According to r2SCAN with spin–orbit coupling, holes in InTeBr (space group P21/c) has a Seebeck coefficient α for a doping density of 1e+18/cm³ at 900 K of 645 μV/K, a Seebeck coefficient α for a doping density of 1e+19/cm³ at 900 K of 448 μV/K, a Seebeck coefficient α for a doping density of 1e+20/cm³ at 900 K of 258 μV/K and a Seebeck coefficient α for a doping density of 1e+21/cm³ at 900 K of 109 μV/K.

According to HSE06 with spin–orbit coupling, holes in Sc2TeS2 (space group Immm) has a Seebeck coefficient α for a doping density of 1e+18/cm³ at 900 K of 556 μV/K, a Seebeck coefficient α for a doping density of 1e+19/cm³ at 900 K of 361 μV/K, a Seebeck coefficient α for a doping density of 1e+20/cm³ at 900 K of 193 μV/K and a Seebeck coefficient α for a doping density of 1e+21/cm³ at 900 K of 103 μV/K.

At the r2SCAN with spin–orbit coupling level, hole-type charge carriers in tetragonal Ca$_2$Sb (space group I4/mmm) (remark: The undoped crystal's own electrons and holes change the coefficient by 10 μV/K or more up to 10²⁰ per cm³ at 300 K, up to 10²¹ at 600 K and up to 10²¹ at 900 K, and the second set's often at heavier doping and lower temperature too. Those values, of which some even have their sign reversed, hang on the gap, and on giving electrons and holes the same relaxation time. r2SCAN usually makes a gap too narrow. HSE06 gives these bands a gap of 0.43 eV) shows a Seebeck coefficient α for a doping density of 1e+18/cm³ at 900 K of -84 μV/K, a Seebeck coefficient α for a doping density of 1e+19/cm³ at 900 K of -82 μV/K, a Seebeck coefficient α for a doping density of 1e+20/cm³ at 900 K of -61 μV/K and a Seebeck coefficient α for a doping density of 1e+21/cm³ at 900 K of 85 μV/K.

At the HSE06 with spin–orbit coupling level, electrons in rock-salt CaO (space group Fm-3m) shows a Seebeck coefficient α for a doping density of 1e+18/cm³ at 900 K of -668 μV/K, a Seebeck coefficient α for a doping density of 1e+19/cm³ at 900 K of -470 μV/K, a Seebeck coefficient α for a doping density of 1e+20/cm³ at 900 K of -275 μV/K and a Seebeck coefficient α for a doping density of 1e+21/cm³ at 900 K of -107 μV/K.

At the r2SCAN with spin–orbit coupling level, hole-type charge carriers in monoclinic barium pyroselenite (space group P2$_1$/c) (remark: The holes are so heavy that they may hop rather than move in bands, which the calculation assumes) shows a Seebeck coefficient α for a doping density of 1e+18/cm³ at 900 K of 822 μV/K, a Seebeck coefficient α for a doping density of 1e+19/cm³ at 900 K of 624 μV/K, a Seebeck coefficient α for a doping density of 1e+20/cm³ at 900 K of 425 μV/K and a Seebeck coefficient α for a doping density of 1e+21/cm³ at 900 K of 227 μV/K.

At the r2SCAN with spin–orbit coupling level, mobile electrons in tetragonal TiZnBaSe$_4$ (space group P4/nbm) shows a Seebeck coefficient α for a doping density of 1e+18/cm³ at 900 K of -776 μV/K, a Seebeck coefficient α for a doping density of 1e+19/cm³ at 900 K of -578 μV/K, a Seebeck coefficient α for a doping density of 1e+20/cm³ at 900 K of -382 μV/K and a Seebeck coefficient α for a doping density of 1e+21/cm³ at 900 K of -194 μV/K.

At the HSE06 with spin–orbit coupling level, mobile electrons in trigonal Bi$_2$BaO$_6$ (space group P$\bar{3}$1m) shows a Seebeck coefficient α for a doping density of 1e+18/cm³ at 900 K of -543 μV/K, a Seebeck coefficient α for a doping density of 1e+19/cm³ at 900 K of -346 μV/K and a Seebeck coefficient α for a doping density of 1e+20/cm³ at 900 K of -165 μV/K.

According to r2SCAN with spin–orbit coupling, hole-type charge carriers in tetragonal Ca$_2$Sr$_2$As$_2$O (space group I4/mmm) has a Seebeck coefficient α for a doping density of 1e+18/cm³ at 900 K of 658 μV/K, a Seebeck coefficient α for a doping density of 1e+19/cm³ at 900 K of 461 μV/K, a Seebeck coefficient α for a doping density of 1e+20/cm³ at 900 K of 269 μV/K and a Seebeck coefficient α for a doping density of 1e+21/cm³ at 900 K of 112 μV/K.

According to r2SCAN with spin–orbit coupling, mobile electrons in monoclinic In$_2$MgCu$_2$S$_5$ (space group Cm) (remark: The undoped crystal's own electrons and holes change the coefficient by 10 μV/K or more up to 10¹⁸ per cm³ at 600 K and up to 10¹⁹ at 900 K, and the second set's often at heavier doping and lower temperature too. Those values hang on the gap, and on giving electrons and holes the same relaxation time. r2SCAN usually makes a gap too narrow) has a Seebeck coefficient α for a doping density of 1e+18/cm³ at 900 K of -193 μV/K, a Seebeck coefficient α for a doping density of 1e+19/cm³ at 900 K of -199 μV/K and a Seebeck coefficient α for a doping density of 1e+20/cm³ at 900 K of -87 μV/K.

At the HSE06 with spin–orbit coupling level, mobile electrons in orthorhombic AlBiO$_3$ (space group Pcca) shows a Seebeck coefficient α for a doping density of 1e+18/cm³ at 900 K of -528 μV/K, a Seebeck coefficient α for a doping density of 1e+19/cm³ at 900 K of -331 μV/K and a Seebeck coefficient α for a doping density of 1e+20/cm³ at 900 K of -152 μV/K.

At the HSE06 with spin–orbit coupling level, electrons in Hf3ZrO8 (space group P-1) shows a Seebeck coefficient α for a doping density of 1e+18/cm³ at 900 K of -730 μV/K, a Seebeck coefficient α for a doping density of 1e+19/cm³ at 900 K of -532 μV/K, a Seebeck coefficient α for a doping density of 1e+20/cm³ at 900 K of -335 μV/K and a Seebeck coefficient α for a doping density of 1e+21/cm³ at 900 K of -154 μV/K.

At the r2SCAN with spin–orbit coupling level, hole-type charge carriers in trirutile-type magnesium bismuthate (remark: The undoped crystal's own electrons and holes change the coefficient by 10 μV/K or more up to 10¹⁹ per cm³ at 300 K, up to 10²⁰ at 600 K and up to 10²⁰ at 900 K, and the second set's often at heavier doping and lower temperature too. Those values, of which some even have their sign reversed, hang on the gap, and on giving electrons and holes the same relaxation time. r2SCAN usually makes a gap too narrow. HSE06 gives these bands a gap of 1.09 eV) shows a Seebeck coefficient α for a doping density of 1e+18/cm³ at 900 K of -122 μV/K, a Seebeck coefficient α for a doping density of 1e+19/cm³ at 900 K of -108 μV/K, a Seebeck coefficient α for a doping density of 1e+20/cm³ at 900 K of 116 μV/K and a Seebeck coefficient α for a doping density of 1e+21/cm³ at 900 K of 142 μV/K.